Simulation summary

According to r2SCAN+rVV10, SrIn2Bi in P4/mmm has an interband ε2 (3 eV) of 8.3 and an interband ε2 (5 eV) of 4.2.